Calculated properties

Y8Pd7AgBi8 (F-43m) was studied in r2SCAN meta-GGA, where its total spin moment equals 0.00 μB per formula unit. Within r2SCAN+rVV10, GeS2 (I-42d) is found to have a magnetic moment of 0.00 μB/formula unit. NaLiYbIn4 (P-6m2) was studied in DFT (PBE), where its total magnetic moment equals 0.00 μB per formula unit. Ru3Co (P-6m2) was studied in DFT-LDA, where its magnetic moment equals 0.96 μB/formula unit. Within r2SCAN+rVV10, Tl3SbTeSe2 (P31) is found to have a magnetic moment of 0.00 μB/formula unit. Within r2SCAN meta-GGA, La4MnOS6 (P63mc) is found to have a total spin moment of 0.00 μB per formula unit. Within r2SCAN+rVV10, CsIn2SbAs (Pnma) is found to have a net magnetic moment of 0.00 μB per formula unit. Ni2Fe3F12 (C2/m) was studied in r2SCAN+U (remark: the magnetic order is undecided), where its total magnetic moment per formula unit equals 10.00 μB.